DFT results

Ni(OH)2 (P-3m1); r2SCAN+U+rVV10; principal component of the electric field gradient at the nickel site: 0.67 ×10²¹ V/m²; (Vxx − Vyy)/Vzz at the Ni site: 0.00; magnitude of the Ni quadrupole coupling constant: 2.61 MHz; max. NQR freq. (Ni): 1.30 MHz; principal component of the electric field gradient at the oxygen site: 11.5 ×10²¹ V/m²; (Vxx − Vyy)/Vzz at the O site: 0.00
Ga2AlAs3 (C222_1), Zn_Ga defect (site 1 of 2), 1-in-8 replacement; r2SCAN+SOC; ΔE_sub: 0.9 eV
SrSi6N8 (Imm2); DFT-r2SCAN; square root of the per-axis mean-square displacement (MSD) of Sr at 298 K: 0.111 Å; square root of the per-axis mean-square displacement (MSD) of Si at 298 K: 0.054 Å; square root of the per-axis mean-square displacement (MSD) of N at 298 K: 0.069 Å
Ca2H3Cl (P-3m1); DFT-r2SCAN; DOS effective mass md* of the conduction band: 1.4 m_0; effective DOS Nc (T = 300 K): 4.2e+19 cm^-3; E_CB2 − E_CB1: 0.55 eV; hole effective mass mh*: 0.29 m_0; hole density-of-states effective mass: 0.40 m_0; VB effective density of states at 300 K: 6.3e+18 cm^-3
MgVF6 (Fm-3m); r2SCAN+SOC; total magnetic moment per atom: 0.1 μ_B/atom
MgInGa2 (P4/mmm); DFT-r2SCAN; worst-axis ρ0λ: 8.36 ×10⁻¹⁶ Ω m²
WSe2 (P6_3mc), 600 K; r2SCAN+rVV10; a-axis lattice thermal conductivity of a single 100 nm grain: 15 W/m·K; lattice thermal conductivity κL of an individual 100 nm crystallite along the b axis: 15 W/m·K; κL ∥ c (within one 100 nm grain): 0.37 W/m·K
C16H12AgClN2O4S (P-1); r2SCAN+rVV10; ⟨V_Bader⟩(Ag): 21.4 Å^3; ⟨V_Bader⟩(C): 10.2 Å^3; ⟨V_Bader⟩(O): 16.6 Å^3; ⟨V_Bader⟩(N): 20.1 Å^3; ⟨V_Bader⟩(H): 6.0 Å^3; ⟨V_Bader⟩(S): 22.2 Å^3
CaIrF6 (C2/m); r2SCAN+rVV10; cell volume per atom: 13 Å^3/atom
TiAs2O7 (C2/c), v_Ti defect; r2SCAN with HSE06 band edges (remark: further charges may be stable); (2+/4+) CTL above the VBM: 1.29 eV; (2+/4+) CTL below the CBM: 3.29 eV; (0/2+) CTL above the VBM: 1.93 eV; (0/2+) CTL below the CBM: 2.65 eV; (2-/0) CTL above the VBM: 2.42 eV; (2-/0) CTL below the CBM: 2.17 eV
Li7TaO6 (R3); GW (G0W0@r2SCAN); calculated Eg^dir: 7.49 eV; renormalisation factor Z at the valence-band maximum: 0.78; quasi-particle pole strength at the conduction band bottom: 0.82; calculated electronic band gap Eg with SOC included: 7.20 eV; calculated direct band gap with SOC: 7.42 eV
fcc Cu(100) with a cubic Laves phase LuIr2(100) overlayer, lattice match 3; r2SCAN+rVV10; interfacial work of separation: 3.15 J/m^2; minimum interfacial distance: 2.45 Å; work function of LuIr2 minus that of Cu: 0.317 eV
SrGaGe (Imm2); DFT-r2SCAN; imaginary dielectric function ε2 (interband only) at 3 eV: 13; imaginary dielectric function ε2 (interband only) at 5 eV: 6.6
monoclinic ZnP2, Ge_P defect, Wyckoff 4e, x = 0.08, y = 0.74, z = 0.89; DFT-HSE06; (0/+) CTL above the VBM: 0.36 eV; donor ionization energy (0/+): 1.07 eV; acceptor ionization energy (-/0): 0.95 eV; (-/0) CTL below the CBM: 0.48 eV
NiCu (Cmmm); DFT-r2SCAN; imaginary dielectric function ε2 (interband only) at 3 eV: 9.6; imaginary dielectric function ε2 (interband only) at 5 eV: 5.9
K2InVI6 (R3); r2SCAN+U+rVV10; In-site μ_spin magnitude (incl. SOC): 0.26 μ_B; V-site μ_spin magnitude (incl. SOC): 2.70 μ_B